Calculated properties

According to HSE06, Hf₄Fe₃Pt (P4/mmm, no. 123) has a volume of the unit cell of 128.7 Å³ and a number of formula units Z of 1. According to r2SCAN+SOC, C54 TiGe₂ (Fddd, no. 70) has a volume of the unit cell (Z = 8) of 379.7 Å³. At the r2SCAN+rVV10 level, Na₂Sr₃PaSe₆ (C2/m, no. 12) shows a unit cell volume of 675.8 Å³ and a number of atoms in the cell of 24. According to r2SCAN+rVV10, CuTaO₃ (R-3c, no. 167) has a conventional cell volume (hexagonal axes, Z = 6) of 327.6 Å³. According to r2SCAN, Cd₅ZnS₅Se (P31m, no. 157) has a volume of the unit cell of 298.5 Å³ and a number of atoms in the cell of 12. According to LDA, SbCl₂Br (P1, no. 1) has a cell volume V of 117.6 Å³, a number of atoms in the cell of 4 and a volume per atom of 29.40 Å³. At the PBE level, C₂SiN₄ (Cc, no. 9) shows a volume of the unit cell of 212.2 Å³ and a number of formula units Z of 4. According to PET-MAD-S 1.6 (machine-learned potential), TlNaBa₂I₆ (P4/mmm, no. 123) has a unit cell volume (Z = 1) of 592.4 Å³ and a volume per atom of 59.24 Å³. According to HSE06, Cd₃In₂O₆ (R3m, no. 160) has a volume of the conventional unit cell (hexagonal axes, 33 atoms) of 492.7 Å³ and a volume per atom of 14.93 Å³. According to LDA, K₂ScRuO₆ (Fm-3m, no. 225) has a cell volume V of 483.0 Å³ and a number of atoms in the cell of 40. According to PBE+D3(BJ), VAsBr (P3m1) has a volume of the conventional unit cell (Z = 1) of 58.10 Å³. According to r2SCAN, Mo2PdCu (Pmma) has a volume of the conventional unit cell (Z = 4) of 232.0 Å³. At the r2SCAN+rVV10 level, Ti₁₃W₂O₃₂ (C2, no. 5) shows a volume of the conventional unit cell of 1077 Å³, a number of formula units Z of 2 and a volume per atom of 11.46 Å³. At the r2SCAN+rVV10 level, KZnSb (P-6m2, no. 187) shows a unit cell volume (Z = 1) of 92.40 Å³. At the r2SCAN level, BaMnAs (P4/nmm, no. 129) (remark: doubtful: it relaxed to a cell whose proportions differ from the given one's by over 8%) shows a cell volume of 183.6 Å³ and a number of formula units Z of 2. At the PBEsol level, InSbOF₅ (C2/m, no. 12) shows a unit cell volume of 507.1 Å³ and a number of atoms in the cell of 32.